Calculated properties

Formula & Symmetry & Method & Remark & Total spin moment per formula unit [μB] \\
\hline
alpha-GeTe & #160 & r2SCAN meta-GGA & - & 0.00 \\
magnesium chromium oxide Mg$_2$Cr$_3$O$_8$ & #186 & r²SCAN+U & - & 6.00 \\
intermetallic Mo$_3$Ni & #65 & r2SCAN meta-GGA & - & 0.1 \\
titanium silicide TiSi$_3$ & #139 & r2SCAN meta-GGA & - & 0.00 \\
palladium gold antimonide Pd$_{12}$Au$_3$Sb & #123 & r2SCAN meta-GGA & - & 1.07 \\
actinium palladium hydride Ac$_3$Pd$_4$H$_{12}$ & #229 & r2SCAN meta-GGA & - & 0.00 \\
Zr8O15 & Pmm2 & r2SCAN meta-GGA & - & 0.00 \\
NOCl$_2$ & #4 & r²SCAN+D4 & - & 0.00 \\
iron zinc telluride FeZn$_5$Te$_6$ & #156 & DFT (PBE) & another spin order may be lower & 3.77 \\
B$_4$PF$_9$ & #62 & r2SCAN meta-GGA & - & 0.00 \\
Hf2AsTe2 & R-3m & optB86b-vdW & - & 0.00 \\
potassium iron scandium sulfide KFeSc$_2$S$_5$ & #156 & r2SCAN meta-GGA & - & 0.00 \\
intermetallic TiFePt$_2$ & #139 & r2SCAN meta-GGA & - & 2.69 \\
marcasite FeS$_2$ & - & r2SCAN meta-GGA & - & 0.00 \\
FeBSi & #12 & DFT (PBEsol) & other calculations of this phase find no net moment & 0.55 \\
intermetallic FeRhPtGa & #119 & r2SCAN meta-GGA & - & 4.0 \\
Ge$_3$WN$_6$ & #1 & r2SCAN meta-GGA & - & 0.00 \\
intermetallic FeAl & #221 & r²SCAN+rVV10 & in its own antiferromagnetic order & 0.00 \\
BaYSi$_4$N$_7$ & #186 & r2SCAN meta-GGA & - & 0.00 \\
lithium aluminum telluride LiAlTe$_2$ & #122 & B3LYP & - & 0.00 \\
tin vanadium manganese oxide Sn$_2$VMn$_3$O$_8$ & #12 & PBE+U & another spin order may be lower & 2.81 \\
HfSeI & #59 & r2SCAN meta-GGA & - & 0.00 \\
Bi4SnTe7 & P-3m1 & vdW-DF3-opt2 & - & 0.00 \\
barium calcium manganese arsenide BaCaMn$_4$As$_4$ & #6 & DFT (PBEsol) & - & 0.06 \\